Calculated properties

* Al$_3$Ga$_2$Hf (P$\bar{4}$m2, no. 115): HISS (remark: without LO-TO splitting) highest Γ-point phonon frequency 350 1/cm
* CuMgSe$_4$Zn$_2$ (I$\bar{4}$2m, no. 121): AM05 calculated E$_{gap}$ 0.0 eV